Computed values

[DFT-r2SCAN] Sr2Ag2Au (C2/m): energy above the hull (EAH) = 39 meV atom⁻¹, cohesive energy = 3.01 eV/atom, electronic density of states at the Fermi level N(E_F) = 0.44 per eV per atom, γ_bare = 5.20 mJ/(mol K²), mass per unit volume = 7.02 g/cm3, energy of formation including the spin-orbit interaction = -0.461 eV/atom
[r2SCAN+rVV10] Sc4Bi2SbTe (P2/m): energy above the hull (EAH) = 18 meV atom⁻¹, cohesive energy = 4.46 eV/atom, electronic density of states at the Fermi level N(E_F) = 0.31 per eV per atom, γ_bare = 5.76 mJ/(mol K²), mass per unit volume = 6.78 g/cm3, energy of formation including the spin-orbit interaction = -1.045 eV/atom
[DFT-r2SCAN] ordered Mg0.2Zn0.8Ga (C2/m): energy above the hull (EAH) = 102 meV atom⁻¹, cohesive energy = 2.13 eV/atom, electronic density of states at the Fermi level N(E_F) = 0.24 per eV per atom, γ_bare = 1.14 mJ/(mol K²), mass per unit volume = 5.91 g/cm3
[DFT-r2SCAN] V3Ir2Pt (Imma): energy above the hull (EAH) = 32 meV atom⁻¹, cohesive energy = 6.25 eV/atom, electronic density of states at the Fermi level N(E_F) = 0.74 per eV per atom, γ_bare = 10.44 mJ/(mol K²), mass per unit volume = 14.64 g/cm3, energy of formation including the spin-orbit interaction = -0.596 eV/atom
[DFT-r2SCAN] IrZnIn4 (I4/mcm): energy above the hull (EAH) = 19 meV atom⁻¹, cohesive energy = 3.22 eV/atom, electronic density of states at the Fermi level N(E_F) = 0.40 per eV per atom, γ_bare = 5.70 mJ/(mol K²), mass per unit volume = 9.54 g/cm3, energy of formation including the spin-orbit interaction = -0.182 eV/atom
[DFT-r2SCAN] V4Au2CN (P-3m1): energy above the hull (EAH) = 49 meV atom⁻¹, cohesive energy = 5.34 eV/atom, electronic density of states at the Fermi level N(E_F) = 0.59 per eV per atom, γ_bare = 11.12 mJ/(mol K²), mass per unit volume = 10.49 g/cm3, energy of formation including the spin-orbit interaction = -0.611 eV/atom
[DFT-r2SCAN] Cr2GeSe4 (Pnma): energy above the hull (EAH) = 118 meV atom⁻¹, cohesive energy = 3.55 eV/atom, electronic density of states at the Fermi level N(E_F) = 0.40 per eV per atom, γ_bare = 6.58 mJ/(mol K²), mass per unit volume = 5.31 g/cm3
[DFT-r2SCAN] YNi2GaSi (P4/nmm): energy above the hull (EAH) = 0.0 meV atom⁻¹, cohesive energy = 4.96 eV/atom, electronic density of states at the Fermi level N(E_F) = 0.60 per eV per atom, γ_bare = 7.15 mJ/(mol K²), mass per unit volume = 6.61 g/cm3
[DFT-r2SCAN] Cu4GaGe (Cmcm): energy above the hull (EAH) = 71 meV atom⁻¹, cohesive energy = 3.72 eV/atom, electronic density of states at the Fermi level N(E_F) = 0.31 per eV per atom, γ_bare = 4.38 mJ/(mol K²), mass per unit volume = 8.26 g/cm3
[DFT-r2SCAN] CaAg2Al (Pnma): energy above the hull (EAH) = 6 meV atom⁻¹, cohesive energy = 3.14 eV/atom, electronic density of states at the Fermi level N(E_F) = 0.32 per eV per atom, γ_bare = 3.08 mJ/(mol K²), mass per unit volume = 5.58 g/cm3
[DFT-r2SCAN] FeCu2Al4 (R-3m): energy above the hull (EAH) = 0.0 meV atom⁻¹, cohesive energy = 4.09 eV/atom, electronic density of states at the Fermi level N(E_F) = 0.27 per eV per atom, γ_bare = 4.48 mJ/(mol K²), mass per unit volume = 4.99 g/cm3
[DFT-r2SCAN] FeIr (Cm): energy above the hull (EAH) = 109 meV atom⁻¹, cohesive energy = 5.99 eV/atom, electronic density of states at the Fermi level N(E_F) = 0.72 per eV per atom, γ_bare = 3.40 mJ/(mol K²), mass per unit volume = 15.52 g/cm3, energy of formation including the spin-orbit interaction = -0.091 eV/atom
[DFT-r2SCAN] TiGeSb (P4/nmm): energy above the hull (EAH) = 0.0 meV atom⁻¹, cohesive energy = 4.15 eV/atom, electronic density of states at the Fermi level N(E_F) = 0.41 per eV per atom, γ_bare = 2.91 mJ/(mol K²), mass per unit volume = 7.13 g/cm3, energy of formation including the spin-orbit interaction = -0.443 eV/atom
[DFT-r2SCAN] Mn5PdPt6 (Immm): energy above the hull (EAH) = 0.0 meV atom⁻¹, cohesive energy = 5.19 eV/atom, electronic density of states at the Fermi level N(E_F) = 0.39 per eV per atom, γ_bare = 11.2 mJ/(mol K²), mass per unit volume = 14.52 g/cm3, energy of formation including the spin-orbit interaction = -0.646 eV/atom
[DFT-r2SCAN] Mn2As (Pnma): energy above the hull (EAH) = 30 meV atom⁻¹, cohesive energy = 3.44 eV/atom, electronic density of states at the Fermi level N(E_F) = 0.31 per eV per atom, γ_bare = 2.16 mJ/(mol K²), mass per unit volume = 6.67 g/cm3
[DFT-r2SCAN] Cm3AsS2 (Immm): energy above the hull (EAH) = 0.0 meV atom⁻¹, cohesive energy = 5.34 eV/atom, electronic density of states at the Fermi level N(E_F) = 0.44 per eV per atom, γ_bare = 1.25 ×10⁻⁴ k_B/K per atom, mass per unit volume = 10.3 g/cm3, total magnetic moment = 0.00 μB per formula unit